{"compound": "Ag2AlCo", "space_group": "P3m1", "method": "PBEsol", "remark": "doubtful; another spin order may be lower", "magnetic moment [μB/formula unit]": 1.07}
{"compound": "GeSnTe2", "space_group": "R3m", "method": "r2SCAN+rVV10", "magnetic moment [μB/formula unit]": 0.00}
{"compound": "SbS2", "space_group": "C2/m", "method": "r2SCAN+rVV10", "magnetic moment [μB/formula unit]": 0.00}
{"compound": "Cs2RhF6", "space_group": "I4/mmm", "method": "r²SCAN", "magnetic moment [μB/formula unit]": 1.00}